PBEsol+DMFT run on HfNbRuZn in I4/mmm finished: Sommerfeld coefficient γ = 7.552 mJ/(mol K²)
PBEsol+DMFT run on Cr3N2 (0001) surface in R-3c, film 7.1 angstroms in thickness finished: Sommerfeld coefficient γ = 18.440 mJ/(mol K²)
PBEsol+DMFT run on VBaS3 in Pm-3m, at 6 gigapascals finished: Sommerfeld coefficient γ = 7.595 mJ/(mol K²)
PBEsol+DMFT run on W2MoCo3 in Pmm2 finished: Sommerfeld coefficient γ = 20.526 mJ/(mol K²)
PBEsol+DMFT run on Ru2Mn2YLaP4 in C222 finished: Sommerfeld coefficient γ = 15.53 mJ/(mol K²)
PBEsol+DMFT run on ZrCo2P2 in I4/mmm, (100) surface, 5.5 Å film finished: Sommerfeld coefficient γ = 11.580 mJ/(mol K²)
PBEsol+DMFT run on ZnTaTiC in R3m finished: Sommerfeld coefficient γ = 7.280 mJ/(mol K²)
PBEsol+DMFT run on NiMn3 in I4/mmm finished: Sommerfeld coefficient γ = 28.340 mJ/(mol K²)
PBEsol+DMFT run on MoW2SiC4 in P3m1 finished: Sommerfeld coefficient γ = 8.736 mJ/(mol K²)
PBEsol+DMFT run on 1T-NbS2, -1.5% axial strain in the [0001] direction finished: Sommerfeld coefficient γ = 5.259 mJ/(mol K²) [measured: unstrained NbS2 (phase not stated): Sommerfeld coefficient 10.71 mJ/(mol K²)]
PBEsol+DMFT run on MoNbTaP3 in R3 finished: Sommerfeld coefficient γ = 7.290 mJ/(mol K²)
PBEsol+DMFT run on AlCo2Ta2 (100) surface in P4/mbm, film 6.8 angstroms in thickness finished: Sommerfeld coefficient γ = 9.410 mJ/(mol K²)